DFT results

Calculations on the In-Sr pair (In<sub>Hf</sub>–Sr<sub>Hf</sub>) in monoclinic hafnium oxide with PBE0 (remark: the host may rearrange around In_Hf–Sr_Hf(0); the host may rearrange around Sr_Hf(+1)) yield a binding energy (positive if they attract) (In_Hf(-1) + Sr_Hf(+1) → In_Hf–Sr_Hf(0)) of 0.80 eV.
With hybrid DFT (HSE06), we obtain for C on O's site next to Zn on In's site in bixbyite In2O3 (Ia-3) (remark: C_O–Zn_In(+5) may not be converged; C_O(+6) may not be converged) a binding energy (positive if they attract) (C_O(+6) + Zn_In(-1) → C_O–Zn_In(+5)) of 3.79 eV.
Calculations on Al on Ga's site next to C on N's site in wurtzite GaN (P63mc) with DFT (r2SCAN) yield a binding energy (positive if they attract) (Al_Ga(0) + C_N(0) → Al_Ga–C_N(0)) of -0.25 eV and a binding energy (positive if they attract) (Al_Ga(0) + C_N(-1) → Al_Ga–C_N(-1)) of -0.27 eV.